Computed values

TiFe4Pd (space group No. 216) was studied in r2SCAN meta-GGA, where its energy above the convex hull equals 93 meV per atom, its crystal binding energy relative to isolated atoms equals 4.70 eV per atom, its D(E_F) equals 0.87 per eV per atom, its unenhanced Sommerfeld coefficient γ equals 12.24 mJ/(mol K²) and its density equals 7.95 g/cm³.